Simulation summary

Crystal  Symmetry  System  Theory  Result  experiment
Te (tellurium)  Pm-3m, #221  (001) surface plane, 19.2 Å thick  PW91  theoretical band gap 0.00 eV  bulk Te (P3121): band gap = 0.34 eV (300 K)
Cu4TiTe4  I-42m, #121  -  r²SCAN  crystal density 6.31 g/cm^3; energy relative to competing phases 0 meV atom⁻¹; E_coh per atom 3.61 eV per atom  -